Simulation summary

Pb3SnSe3Te [R3m]; MACE-MPA-0 (machine-learned potential); cell volume (hexagonal axes, 24 atoms): 739.3 Å³; volume per atom: 30.80 Å³
Hg4SeS3 [Cm]; MACE-MPA-0 (machine-learned potential); cell volume: 449.4 Å³; number of atoms in the cell: 16
La2Al3Si [#25]; DFT (r2SCAN); cell volume: 146.0 Å³; number of atoms in the cell: 6
In2NP [#156]; DFT (r2SCAN); cell volume (Z = 1): 81.55 Å³
Fe3InSn2 [P6/mmm]; MACE-MPA-0 (machine-learned potential) (remark: not the ground state); cell volume: 108.5 Å³; number of formula units Z: 1
CsFeSeO4 [#5]; DFT (PBE); cell volume (28 atoms): 601.7 Å³
GeIrF6 [#148]; SevenNet-l3i5 (machine-learned potential); cell volume (hexagonal axes): 305.3 Å³; number of formula units Z: 3; volume per atom: 12.72 Å³
In3GaTe3S [Cm]; MACE-MPA-0+D3(BJ) (machine-learned potential); cell volume: 509.2 Å³; number of formula units Z: 2
Se2S [#1]; PBE+D3(BJ); cell volume (3 atoms): 71.66 Å³
BaAg2SiS3Se [#1]; HISS (remark: doubtful); cell volume: 191.2 Å³; number of atoms in the cell: 8; volume per atom: 23.90 Å³
ReSi2O3(PO4)3 [P-1]; r2SCAN+rVV10; cell volume (42 atoms): 548.9 Å³
CoIrCuZn [F-43m]; DFT (PBEsol); cell volume (Z = 4): 198.4 Å³; volume per atom: 12.40 Å³
TaPtAl [#216]; HSE12; cell volume: 216.4 Å³; number of formula units Z: 4; volume per atom: 18.03 Å³
Ca4TiSiO8 [#65]; DFT (r2SCAN); cell volume: 321.0 Å³; number of atoms in the cell: 28; volume per atom: 11.47 Å³
tricopper germanide [#221]; DFT (r2SCAN); cell volume: 49.56 Å³; number of formula units Z: 1
full-Heusler Ru2MnSb; DFT (r2SCAN); cell volume (16 atoms): 239.5 Å³
La2Ni4GaSi3 [#99]; DFT (r2SCAN); cell volume (10 atoms): 166.4 Å³
Ni6AlSi [P4/mmm]; OFR2; cell volume: 85.04 Å³; number of formula units Z: 1; volume per atom: 10.63 Å³
SrClI [#129]; AM05; cell volume (Z = 2): 190.3 Å³
HfSn2S4 [#62]; r2SCAN+rVV10; cell volume (Z = 4): 663.0 Å³; volume per atom: 23.68 Å³
V4C2SSe [#187]; DFT (PBEsol); cell volume: 90.90 Å³; number of atoms in the cell: 8; volume per atom: 11.36 Å³
ordered Sn0.125Si0.375Ge0.5 [#24]; MACE-MPA-0 (machine-learned potential); cell volume (32 atoms): 744.7 Å³
FeCoNi [Pnma]; EAM (force field); cell volume (12 atoms): 134.6 Å³
NiScSe [#62]; r2SCAN+rVV10; cell volume: 182.3 Å³; number of formula units Z: 4
GeSi5C6 [P3m1]; DFT (LDA); cell volume (Z = 1): 125.4 Å³
ZnAl2Te [#123]; r2SCAN+rVV10; cell volume (4 atoms): 84.48 Å³; volume per atom: 21.12 Å³
NaGaTe2 [#140]; r2SCAN+rVV10; cell volume (Z = 4): 453.1 Å³; volume per atom: 28.32 Å³
FeCoAl2 [#141]; DFT (LDA); cell volume: 352.3 Å³; number of atoms in the cell: 32
CuSi2 [#225]; DFT (r2SCAN); cell volume: 176.4 Å³; number of formula units Z: 4; volume per atom: 14.70 Å³
HfZrPdAu [#99]; DFT (r2SCAN); cell volume (Z = 1): 76.00 Å³
YbZnSn [P63mc]; DFT (r2SCAN); cell volume (Z = 2): 136.5 Å³
SrZn5 [#62]; DFT (r2SCAN); cell volume (Z = 4): 449.8 Å³; volume per atom: 18.74 Å³